Computed values

| Crystal | Symmetry | System | Theory | Remark | Result | observed |
|---|---|---|---|---|---|---|
| Ba₇Mo₄N₁₆Sr₅ | P2₁, no. 4 | - | r2SCAN | - | mean Bader basin volume (Ba) 26.7 Å³; mean Bader basin volume (Sr) 18.4 Å³; mean Bader basin volume (Mo) 11.8 Å³; mean Bader basin volume (N) 19.5 Å³ | - |
| GaPt₂Sr₂ | Immm, no. 71 | - | r2SCAN | - | states at the Fermi level per eV per atom of its element (Sr 4d) 0.28; states at the Fermi level per eV per atom of its element (Pt 5d) 0.19; states at the Fermi level per eV per atom of its element (Ga 4s) 0.050; states at the Fermi level per eV per atom of its element (Ga 4p) 0.65 | - |
| Au₂LaNi | Cmcm, no. 63 | - | r2SCAN | - | permittivity at 633 nm (ε1) -0.30; permittivity at 633 nm (ε2) 19 | - |
| C₁₃H₉BrN₂O₂Se | P2₁/c, no. 14 | - | HSE06+D3 | - | electron effective mass 6.43 m_e | - |
| Co₂RhZr₃ | P4/mmm, no. 123 | - | r2SCAN | - | electrons per atom (filled shells, Zr 4d) 3.1; band centre from the Fermi level (filled shells, Zr 4d) -2.56 eV; electrons per atom (filled shells, Co 3d) 7.7; band centre from the Fermi level (filled shells, Co 3d) -2.54 eV; electrons per atom (filled shells, Rh 4d) 8.3; band centre from the Fermi level (filled shells, Rh 4d) -3.26 eV | - |
| low carnegieite (AlNaO₄Si) | - | substitutional B on the Si site, 4a position with (x, y, z) = (0.22, 0.05, 0.37) | r2SCAN with HSE06 band edges | further charges may be stable | zero phonon line (electron capture at charge 0) 3.45 eV; relaxation energy (electron capture at charge 0) 1.66 eV; mean phonon energy (electron capture at charge 0) 86 meV; lower bound on the Huang Rhys factor (electron capture at charge 0) 19.2; classical barrier to nonradiative capture (electron capture at charge 0) 0.49 eV; emission peak if radiative (electron capture at charge 0) 1.79 eV | - |
| Au₂BaS₄Sn | I222, no. 23 | - | r2SCAN+rVV10 | - | isochoric specific heat at 298 K 0.238 J/(g K) | - |
| Hg₂S₃Zn | Cmc2₁, no. 36 | - | r2SCAN | - | electron Frohlich coupling 0.443; electron polaron binding 12 meV; electron polaron mass 0.088 m_e; hole Frohlich coupling 1.21; hole polaron binding 33 meV; mean longitudinal polar phonon 27 meV | - |
| Ge₃HfO₈ | P2/m, no. 10 | neutral vacant O site (site 1 of 4), vs. pure elements, 48 atoms/cell | PBEsol | - | formation energy 4.6 eV | - |
| Ag₂Ga₃Sr | Cmcm, no. 63 | - | r2SCAN | - | plasma frequency 2.98 eV; rms Fermi velocity 5.67 ×10⁵ m/s; resistivity times mean free path 35.0 ×10⁻¹⁶ Ω m²; lowest plasma frequency 2.15 eV; highest plasma frequency 3.56 eV; resistivity times mean free path along best axis 27.2 ×10⁻¹⁶ Ω m² | - |
| cubic Sc2O3 | Ia-3 | F on O's site next to a vacancy of Sc | HSE06 | the host may rearrange around F_O–v_Sc(+2); the host may rearrange around v_Sc(+1) | binding energy (positive if they attract) (F_O(+1) + v_Sc(+1) → F_O–v_Sc(+2)) 0.60 eV | - |
| stannite Cu₂SiTe₄Zn | - | +3% (110) biaxial strain, out-of-plane dimension fixed | B3LYP | - | computed smallest direct gap 1.178 eV | unstrained Cu2SiTe4Zn (tetragonal, I-42m): band gap = 1.47 eV |
| BF₄Tl | Pnma, no. 62 | - | r2SCAN shifted to the HSE06 gap | - | onset of direct absorption at 1 per μm 6.97 eV; computed onset above band gap 0.11 eV; onset of direct absorption at 10 per μm 7.12 eV; direct absorption at 589 nm 0.00 per μm; efficiency of an ideal solar cell 0.5 μm thick by direct absorption 0.0 % | - |
| YCu7O12 | Im-3 | - | r2SCAN | - | rms displacement along one axis at 298 K (Y) 0.071 Å; rms displacement along one axis at 298 K (Cu) 0.057 Å; rms displacement along one axis at 298 K (O) 0.073 Å | - |
| La₃O₁₂Sc₄Y | Pm, no. 6 | - | r2SCAN | signs depend on the cell's orientation | ions' part of the Pockels coefficient (r62) 0.50 pm/V; ions' part of the Pockels coefficient (r33) 0.47 pm/V; ions' part of the Pockels coefficient (r11) -0.30 pm/V; ions' part of the Pockels coefficient (r23) -0.39 pm/V; ions' part of the Pockels coefficient (r42) 0.34 pm/V; ions' part of the Pockels coefficient (r13) -0.19 pm/V | - |
| Cd₂La₂NSb₂ | I4/mmm, no. 139 | - | PET-OMAD-S (machine-learned potential) | - | bulk modulus 63 GPa | - |